Simulation summary

Q: What does r2SCAN give for Ga2Sc3Na3N6 (P-6, #174) (-0.8% isotropic strain within the (0001) plane)?
A: The out-of-plane strain normal to (0001) is 0.359 %.

Q: What does r2SCAN+D3(BJ) give for Pt2HfSe5Te (P3m1, #156) (-2.4% isotropic strain within the (0001) plane)?
A: The out-of-plane strain normal to (0001) is 3.694 %.

Task: estimate the r2SCAN result for In2Ag2MgSr (P-3m1, #164) (+0.5% isotropic strain within the (0001) plane).
Answer: out-of-plane strain normal to (0001) -0.261 %